Simulation summary

With DFT (r2SCAN), we obtain for cubic Ni1 Pt1 Sc2 [Fm-3m] a modulus of rigidity of 45.9 GPa, a modulus of elasticity in tension of 124 GPa, a Poisson ratio (ν) of 0.35, a ρ of 8.53 g cm⁻³, a K of 135 GPa and a universal elastic anisotropy (AU) of 0.17.
With r2SCAN+rVV10, we obtain for MgSO4·4H2O [P1] a modulus of rigidity of 16 GPa and a modulus of elasticity in tension of 41 GPa.
Calculations on tetragonal Cu2 Mg1 Sc2 [P4/mbm] with DFT (r2SCAN) yield a modulus of rigidity of 21.7 GPa, a modulus of elasticity in tension of 59.6 GPa, a Poisson ratio (ν) of 0.37, a ρ of 4.40 g cm⁻³, a K of 79.0 GPa and a universal elastic anisotropy (AU) of 0.24.
Calculations on monoclinic C14H10Cl4Fe2N8 [P21/c] with r2SCAN+rVV10 yield a modulus of rigidity of 9.5 GPa, a modulus of elasticity in tension of 24.8 GPa, a Poisson ratio (ν) of 0.30, a ρ of 2.13 g cm⁻³, a K of 20.2 GPa and a universal elastic anisotropy (AU) of 2.0.
Calculations on orthorhombic Ce1 O5 V2 [Pbam] with DFT (r2SCAN) yield a modulus of rigidity of 74 GPa and a modulus of elasticity in tension of 195 GPa.
With DFT (r2SCAN), we obtain for CaMg2WN4 [Pmn21] a modulus of rigidity of 50.2 GPa, a modulus of elasticity in tension of 132 GPa, a Poisson ratio (ν) of 0.31, a ρ of 4.86 g cm⁻³, a K of 112 GPa and a universal elastic anisotropy (AU) of 0.55.
Calculations on monoclinic Ag1 Mg5 O6 [C2/m] with DFT (r2SCAN) yield a modulus of rigidity of 100 GPa, a modulus of elasticity in tension of 247 GPa, a Poisson ratio (ν) of 0.24, a ρ of 4.53 g cm⁻³, a K of 155 GPa and a universal elastic anisotropy (AU) of 0.21.
With r2SCAN+rVV10, we obtain for Sm3Sc(HO2)(SeO4)4(OH)3·4H2O [P1] a modulus of rigidity of 27 GPa and a modulus of elasticity in tension of 70 GPa.
Calculations on orthorhombic Lu1 Sn2 [Cmcm] with DFT (r2SCAN) yield a modulus of rigidity of 39.9 GPa, a modulus of elasticity in tension of 99.7 GPa, a Poisson ratio (ν) of 0.25, a ρ of 9.13 g cm⁻³, a K of 65.0 GPa and a universal elastic anisotropy (AU) of 0.51.
With DFT (r2SCAN), we obtain for cubic Co2 Mn1 S4 [Fd-3m] a modulus of rigidity of 50.5 GPa, a modulus of elasticity in tension of 130 GPa, a Poisson ratio (ν) of 0.29, a ρ of 4.46 g cm⁻³, a K of 104 GPa and a universal elastic anisotropy (AU) of 0.12.
With r2SCAN+rVV10, we obtain for CuH10C10P2O2I [C2] a modulus of rigidity of 4.6 GPa, a modulus of elasticity in tension of 12.3 GPa, a Poisson ratio (ν) of 0.33, a ρ of 2.19 g cm⁻³, a K of 11.5 GPa and a universal elastic anisotropy (AU) of 1.8.
With r2SCAN+rVV10, we obtain for tetragonal Ca1 Hf1 N11 O1 Y10 [P4/mmm] a modulus of rigidity of 129 GPa and a modulus of elasticity in tension of 309 GPa.